DFT-PBE gives Sc4B5C3 (space group Pmm2) an enthalpy of formation of -0.7 eV per atom.

DFT-PBEsol predicts that TaIr2Al (space group P4/mmm, No. 123) has an enthalpy of formation of -0.8 eV per atom.

DFT (r2SCAN) predicts that chromium ditelluride (space group Fd-3m, No. 227) has an enthalpy of formation of -0.3 eV per atom.

hybrid DFT (HSE06) gives anti-Ruddlesden-Popper Ba4Bi2O an enthalpy of formation of -1.6 eV per atom.

DFT (r2SCAN) gives ZrSnF6 (space group R-3) an enthalpy of formation of -3.4 eV per atom.

DFT (r2SCAN) predicts that CoNi4Sn (space group F-43m, No. 216) has an enthalpy of formation of 0.1 eV per atom.

DFT (r2SCAN) predicts that TaNb3B4 (space group Pmm2, No. 25) has an enthalpy of formation of -0.9 eV per atom.

DFT-PBE gives ScCrC2 (space group Pmmn) an enthalpy of formation of -0.3 eV per atom.

DFT-PBEsol predicts that TiW2 (space group I4/mmm, No. 139) has an enthalpy of formation of -0.1 eV per atom.

DFT (r2SCAN) predicts that half-Heusler TiNiPb (space group F-43m, No. 216) has an enthalpy of formation of -0.3 eV per atom.

MACE-MPA-0 (machine-learned potential) gives HfTiN2 (space group P-6m2, No. 187) an enthalpy of formation of -1.7 eV per atom.

DFT-PBE predicts that ZrHg (space group P4/mmm, No. 123) has an enthalpy of formation of -0.2 eV per atom.

DFT (r2SCAN) gives RbBa2Ge2Cl (space group Cmmm, No. 65) an enthalpy of formation of -1.2 eV per atom.

r²SCAN+rVV10 predicts that TlNbOF4 (space group Ama2, No. 40) has an enthalpy of formation of -3.0 eV per atom.

DFT (r2SCAN) predicts that ZrSiO (space group P4/nmm) has an enthalpy of formation of -1.9 eV per atom.

DFT-PBEsol gives CdBi2O6 (space group P-31m, No. 162) an enthalpy of formation of -0.9 eV per atom.